Calculations on GdScO$_2$ [R$\bar{3}$m] (pressure: 8 GPa) with DFT-PBEsol yield an atomic volume of 16.0 Å3/atom. Calculations on cesium tetrafluoroaurate [Immm] with r2SCAN+D3(BJ)-ATM yield an atomic volume of 18.5 Å3/atom.